First-principles data

crystal  symmetry  functional  long-wavelength birefringence in the independent-particle approximation  independent-particle refractive index in the long-wavelength limit
YHfZrPt2AuSb4  I212121  r²SCAN with independent particles and HSE06's gap, at long wavelengths  0.192  4.92